First-principles data

| Compound | Space group | Functional | Remark | Result |
|---|---|---|---|---|
| C18H14Br4N2O6 | P-1 | r2SCAN+rVV10 | - | electrons per atom (filled shells, N 2p) 3.3; band centre from the valence band top (filled shells, N 2p) -6.55 eV; electrons per atom (filled shells, Br 4p) 5.0; band centre from the valence band top (filled shells, Br 4p) -2.32 eV |
| Cs3KV4N8 | P-4m2 | r²SCAN | doubtful | hole mass (harmonic mean over directions) 0.292 m_e |